Computed values

formula	space group	method	band gap Eg including spin-orbit coupling (r2SCAN) [eV]
Tl2Cd3F8	C2/m, monoclinic	r2SCAN+SOC	3.46
Li2Ti2O5	C2/m	r2SCAN+SOC	3.81
ThRu4P12	Im-3, cubic	r2SCAN+SOC	0.20
RaZrN2	P4/nmm, tetragonal	r2SCAN+SOC	1.28
La3AsO6	Cmc21	r2SCAN+SOC	3.53
Li2AgSb	F-43m, cubic	r2SCAN+SOC	0.50
Ag2MgHgCl6	R3	r2SCAN+SOC	1.66
Na3CuSe2	R-3c, rhombohedral	r2SCAN+SOC	2.27
triclinic Na4P4O12·4H2O	-	r2SCAN+SOC	5.96
YZnInTe3	Pnma, orthorhombic	r2SCAN+SOC	1.13
C5H11O6P	P-1, triclinic	r2SCAN+SOC	5.93
KAgS2O7	P-1, triclinic	r2SCAN+SOC	3.46
half-Heusler TiPdSn	F-43m, cubic	r2SCAN+SOC	0.53
SrPb(OH)2Br2	Cm	r2SCAN+SOC	3.24
TlPSe2S	Immm, orthorhombic	r2SCAN+SOC	1.27
IrS2Br	R-3m, rhombohedral	r2SCAN+SOC	0.90